When SiAsCl (space group #46) is calculated with PBE+D3(BJ), the unit cell volume (Z = 4) is 320.6 Å³.
We ran RPBE on B1 KF and found that its unit cell volume is 174.0 Å³ and its number of formula units Z is 4.